crystal & symmetry & theory & remark & result \\
\hline
rhombohedral Ni37O38Pb & R-3 & r²SCAN+U & - & cell volume (hexagonal axes) 2134 Å³; number of formula units Z 3; volume per atom 9.360 Å³ \\
rhombohedral AlGaInO6Y & R3 & r²SCAN+D3(BJ)-ATM & - & cell volume (hexagonal axes) 317.4 Å³; number of atoms in the cell 30 \\
In3AlN4 & Pm & SevenNet-l3i5 (machine-learned potential) & - & cell volume 116.8 Å³; number of formula units Z 1 \\
cubic Ca2O6PSb & Fm-3m & MACE-MPA-0 (machine-learned potential) & - & cell volume 494.8 Å³; number of atoms in the cell 40 \\
monoclinic F7PuTc & P2_1 & r²SCAN+U & - & cell volume 283.1 Å³; number of formula units Z 2 \\
hexagonal ordered Ti2In0.5Al0.5N & P-6m2 & PET-OMAD-S (machine-learned potential) & - & cell volume (8 atoms) 107.5 Å³; volume per atom 13.44 Å³ \\
orthorhombic Fe3Rh & Pmmn & MACE-MPA-0 (machine-learned potential) & - & cell volume 102.6 Å³; number of formula units Z 2 \\
PdTe2 & P-3m1 & r²SCAN+rVV10 & - & cell volume (3 atoms) 73.38 Å³; volume per atom 24.46 Å³ \\
monoclinic zinc phosphorus trisulfide & C2/m & r²SCAN0 & - & cell volume (Z = 2) 413.4 Å³ \\
TiNiGe & P-62m & HSEsol & - & cell volume 119.4 Å³; number of atoms in the cell 9; volume per atom 13.26 Å³ \\
Pt3Ge & I4/mcm & DFT-HSE06 & - & cell volume 242.0 Å³; number of formula units Z 4 \\
Pt2CuAl & P4/mmm & BEEF-vdW & - & cell volume 57.27 Å³; number of atoms in the cell 4 \\
AgBi2Te4 & Pm & r²SCAN+rVV10 & - & cell volume (56 atoms) 1777 Å³ \\
TlFeS2 & C2/m & DFT-PBEsol & not the ground state; doubtful & cell volume 331.9 Å³; number of formula units Z 4 \\
tetragonal ordered BaZr0.5Ti0.5O3 & P4/mmm & rigid-ion Morse (force field) & - & cell volume 138.5 Å³; number of atoms in the cell 10 \\
c-boron arsenide & - & SCAN & - & cell volume (Z = 4) 109.1 Å³ \\
rhombohedral Bi4Hg4Pt5 & R-3m & DFT-r2SCAN & - & cell volume (hexagonal axes, 39 atoms) 909.1 Å³; volume per atom 23.31 Å³ \\
tetragonal CuHfNi2 & I4/mmm & DFT-r2SCAN & - & cell volume 104.2 Å³; number of formula units Z 2 \\
rhombohedral Ge2MgO6Zn & R3 & PBE+D3 & - & cell volume (hexagonal axes) 306.7 Å³; number of formula units Z 3; volume per atom 10.22 Å³ \\
monoclinic InLaSbSe4Tl & P2/m & DFT-r2SCAN & - & cell volume (Z = 1) 243.4 Å³ \\
orthorhombic ordered ZrGe0.5Si0.5O4 & Cmmm & rigid-ion Morse (force field) & - & cell volume (24 atoms) 258.8 Å³ \\
HfSiO4 & I41/amd & vdW-DF3-opt2 & - & cell volume 259.9 Å³; number of formula units Z 4; volume per atom 10.83 Å³ \\
C24H12F8I2N6O2 & P-1 & r²SCAN+rVV10 & - & cell volume (54 atoms) 615.6 Å³; volume per atom 11.40 Å³ \\
orthorhombic AsCdP & I2_12_12_1 & r²SCAN+rVV10 & - & cell volume 280.7 Å³; number of formula units Z 4; volume per atom 23.39 Å³ \\
tetragonal GeSiTa2Zr2 & P4mm & PET-OMat-S (machine-learned potential) & - & cell volume 108.5 Å³; number of formula units Z 1 \\
tetragonal Cd3S2Te & I4/mmm & DFT (LDA) & - & cell volume 259.1 Å³; number of atoms in the cell 12 \\
rhombohedral In5N4P & R3m & DFT-r2SCAN & - & cell volume (hexagonal axes, 30 atoms) 521.4 Å³; volume per atom 17.38 Å³ \\
trigonal Al7InP8 & P-3m1 & GFN1-xTB (tight binding) & - & cell volume 288.8 Å³; number of formula units Z 1; volume per atom 18.05 Å³ \\
trigonal SnSr2Te3 & P-3m1 & DFT-PBEsol & - & cell volume (Z = 1) 208.1 Å³ \\
tetragonal BiLa3O4TeTh & P4mm & DFT-HSE06 & - & cell volume (Z = 1) 220.7 Å³ \\
rhombohedral NTi2Zn & R-3m & PET-OMAD-S (machine-learned potential) & - & cell volume (hexagonal axes, Z = 3) 151.1 Å³; volume per atom 12.59 Å³ \\
elpasolite cesium silver indium chloride & - & BEEF-vdW & - & cell volume 1263 Å³; number of atoms in the cell 40; volume per atom 31.57 Å³ \\